| Compound | Space group | Functional | Result |
|---|---|---|---|
| SrIn2O4 | P21/m | HSE06 | conventional cell volume (14 atoms) 205.7 Å³ |
| tetragonal MgSnP2 | No. 122 | r2SCAN | conventional cell volume (Z = 4) 400.3 Å³; volume per atom 25.02 Å³ |
| alpha-WC | - | HISS | conventional cell volume (2 atoms) 20.34 Å³ |
| cubic CaZn | No. 221 | LDA | conventional cell volume 44.11 Å³; number of formula units Z 1 |
| rhombohedral InCu3O2 | No. 166 | PBEsol | conventional cell volume (hexagonal axes, 18 atoms) 277.0 Å³ |
| MnP-type PtGe | - | PET-OMAD-S (machine-learned potential) | conventional cell volume (Z = 4) 129.1 Å³; volume per atom 16.14 Å³ |
| rhombohedral TlAl7 | No. 166 | PET-OMAD-S (machine-learned potential) | conventional cell volume (hexagonal axes, Z = 3) 436.0 Å³; volume per atom 18.17 Å³ |
| rhombohedral KTlI2 | No. 160 | r2SCAN | conventional cell volume (hexagonal axes) 535.9 Å³; number of atoms in the cell 12 |
| tetragonal ScTaO4 | No. 88 | r2SCAN | conventional cell volume 261.1 Å³; number of atoms in the cell 24; volume per atom 10.88 Å³ |
| monoclinic Cu2NiF8 | No. 13 | r²SCAN+U | conventional cell volume (44 atoms) 472.1 Å³; volume per atom 10.73 Å³ |
| trigonal VTiSiC3 | No. 156 | HISS | conventional cell volume (Z = 1) 67.86 Å³; volume per atom 11.31 Å³ |
| fcc Pt | - | LAK | conventional cell volume 64.68 Å³; number of atoms in the cell 4 |
| orthorhombic CsPaS3 | No. 62 | r²SCAN+rVV10 | conventional cell volume 621.8 Å³; number of formula units Z 4; volume per atom 31.09 Å³ |
| tetragonal NiRu4Ga5 | No. 123 | r2SCAN | conventional cell volume 132.0 Å³; number of formula units Z 1 |
| trigonal Hf2TaC2Te | No. 164 | r2SCAN | conventional cell volume (6 atoms) 92.04 Å³; volume per atom 15.34 Å³ |
| tetragonal FeS | No. 129 | r²SCAN+D3(BJ) | conventional cell volume 62.87 Å³; number of formula units Z 2 |